Computed values

## Mg3In6Sn2 [No. 1]
r2SCAN results
mean Bader charge (Mg): 1.43 e
mean Bader charge (In): -0.50 e
mean Bader charge (Sn): -0.65 e

## CaNi [P63/mmc]
r2SCAN+rVV10 results
mean Bader charge (Ca): 0.98 e
mean Bader charge (Ni): -0.98 e

## BaTh2ZnP4 [No. 63]
r2SCAN+rVV10 results
mean Bader charge (Ba): 1.41 e
mean Bader charge (Th): 2.09 e
mean Bader charge (Zn): 0.52 e
mean Bader charge (P): -1.53 e

## LiAgTe [F-43m]
r2SCAN results
mean Bader charge (Li): 0.90 e
mean Bader charge (Ag): -0.18 e
mean Bader charge (Te): -0.72 e

## MgIn2Te4 [No. 111]
r2SCAN+rVV10 results
mean Bader charge (Mg): 1.59 e
mean Bader charge (In): 0.82 e
mean Bader charge (Te): -0.81 e

## Nd3TaO7 [C2221]
r2SCAN results
mean Bader charge (Nd): 2.22 e
mean Bader charge (Ta): 3.03 e
mean Bader charge (O): -1.38 e

## Sr3Cu2Fe2O5S2 [I4/mmm]
r2SCAN results
mean Bader charge (Sr): 1.58 e
mean Bader charge (Cu): 0.43 e
mean Bader charge (Fe): 1.73 e
mean Bader charge (O): -1.34 e
mean Bader charge (S): -1.18 e

## YInTeO6 [P312]
r2SCAN results
mean Bader charge (Y): 2.35 e
mean Bader charge (In): 1.99 e
mean Bader charge (Te): 3.44 e
mean Bader charge (O): -1.30 e

## ScPd4Ga [C2/m]
r2SCAN results
mean Bader charge (Sc): 1.63 e
mean Bader charge (Pd): -0.53 e
mean Bader charge (Ga): 0.47 e

## HfFeSi [No. 189]
r2SCAN results
mean Bader charge (Hf): 1.53 e
mean Bader charge (Fe): -0.27 e
mean Bader charge (Si): -1.26 e

## CeY3Ru3 [No. 160]
r2SCAN results
mean Bader charge (Ce): 0.87 e
mean Bader charge (Y): 1.44 e
mean Bader charge (Ru): -1.73 e

## SrMgPd2Ge2 [No. 164]
r2SCAN results
mean Bader charge (Sr): 1.41 e
mean Bader charge (Mg): 1.61 e
mean Bader charge (Pd): -1.03 e
mean Bader charge (Ge): -0.48 e

## Mg5In6Sn [No. 71]
r2SCAN results
mean Bader charge (Mg): 1.41 e
mean Bader charge (In): -1.06 e
mean Bader charge (Sn): -0.73 e

## GeTaSe4 [C2/m]
r2SCAN+rVV10 results
mean Bader charge (Ge): 0.91 e
mean Bader charge (Ta): 1.89 e
mean Bader charge (Se): -0.70 e

## La2SiP [No. 63]
r2SCAN+rVV10 results
mean Bader charge (La): 1.49 e
mean Bader charge (Si): -1.17 e
mean Bader charge (P): -1.81 e

## Cu10Al3 [P63/m]
r2SCAN results
mean Bader charge (Cu): -0.49 e
mean Bader charge (Al): 1.65 e

## SmCuP2 [No. 139]
r2SCAN results
mean Bader charge (Sm): 1.66 e
mean Bader charge (Cu): 0.20 e
mean Bader charge (P): -0.93 e

## InVF2 [No. 166]
r2SCAN+U+rVV10 results
mean Bader charge (In): 0.07 e
mean Bader charge (V): 1.60 e
mean Bader charge (F): -0.84 e

## LiTi2CoIr2Al2 [No. 115]
r2SCAN results
mean Bader charge (Li): 0.82 e
mean Bader charge (Ti): 1.45 e
mean Bader charge (Co): -0.53 e
mean Bader charge (Ir): -3.37 e
mean Bader charge (Al): 1.78 e

## NiRh4Ga3 [No. 166]
r2SCAN results
mean Bader charge (Ni): 0.28 e
mean Bader charge (Rh): -0.57 e
mean Bader charge (Ga): 0.67 e

## NH3SO3 [Pbca]
r2SCAN+rVV10 results
mean Bader charge (N): -1.19 e
mean Bader charge (H): 0.52 e
mean Bader charge (S): 3.80 e
mean Bader charge (O): -1.39 e

## Y2Co2Ga [Cmmm]
r2SCAN results
mean Bader charge (Y): 1.57 e
mean Bader charge (Co): -0.99 e
mean Bader charge (Ga): -1.17 e

## C8H8Cl2Pt [No. 14]
r2SCAN+rVV10 results
mean Bader charge (Pt): 0.64 e
mean Bader charge (C): -0.06 e
mean Bader charge (H): 0.10 e
mean Bader charge (Cl): -0.51 e

## CaNi2Ga2 [No. 139]
r2SCAN results
mean Bader charge (Ca): 1.40 e
mean Bader charge (Ni): -0.44 e
mean Bader charge (Ga): -0.26 e